Computed values

According to hybrid DFT (HSE06), MnRh2Al (P4/mmm) has a unit cell volume (Z = 1) of 54.98 Å³.
At the DFT (r2SCAN) level, rhombohedral SrMg2As2O8 (R-3) shows a volume of the conventional unit cell (hexagonal axes, 39 atoms) of 472.8 Å³.
According to PET-OMat-S (machine-learned potential), orthorhombic LiSr2AgP2 (Pmmn) has a conventional cell volume (12 atoms) of 276.8 Å³ and a volume per atom of 23.06 Å³.
According to PBE+D3(BJ), LiBeBi (P4/nmm) has a cell volume V (6 atoms) of 107.4 Å³ and a volume per atom of 17.90 Å³.
At the MACE-MPA-0 (machine-learned potential) level, La2Cu4GeSbP2 (I212121) shows a volume of the unit cell (40 atoms) of 741.5 Å³.
At the DFT (r2SCAN) level, Sn(AsO4)(OH) (P-1) shows a cell volume (16 atoms) of 199.4 Å³.
At the DFT (r2SCAN) level, ThAsN (P4/nmm) shows a cell volume of 127.0 Å³, a number of atoms in the cell of 6 and a volume per atom of 21.17 Å³.
At the PET-OMat-S (machine-learned potential) level, Sn6SSe4Te (P3m1) shows a volume of the unit cell (12 atoms) of 339.5 Å³.